Computed values

CaAl2As2O7 (R32, rhombohedral) by r2SCAN -> bulk modulus 75 GPa
Cr4InGeC2 (P63/mmc) by r2SCAN -> bulk modulus 125 GPa